DFT results

LaPtO<sub>3</sub> (space group P2<sub>1</sub>/m, #11)
functional: r²SCAN
net moment: 1.0 μB/formula unit

Mn<sub>3</sub>Sn (space group P6<sub>3</sub>/mmc, #194)
functional: r²SCAN
remark: other calculations of this phase find no net moment
net moment: 11.19 μB/formula unit

Ag<sub>24</sub>Mg<sub>7</sub>InF<sub>48</sub> (space group P-1, #2)
functional: r²SCAN
remark: the magnetic order is undecided
net moment: 7.00 μB/formula unit

Zn<sub>2</sub>Sc<sub>2</sub>(CN<sub>2</sub>)<sub>5</sub> (space group C2/m, #12)
functional: GGA-PBE
net moment: 0.00 μB/formula unit

MnCoTiSi<sub>2</sub> (space group I-4m2, #119)
functional: GGA-PBEsol
remark: another spin order may be lower
net moment: 2.55 μB/formula unit

SrFe<sub>2</sub>Ga<sub>3</sub> (space group Cmcm, #63)
functional: r²SCAN
net moment: 0.00 μB/formula unit

La3Co4Si4 (space group Immm)
functional: r²SCAN
net moment: 0.00 μB/formula unit

VPtGa (space group Cmcm, #63)
functional: HSE12s
net moment: 0.00 μB/formula unit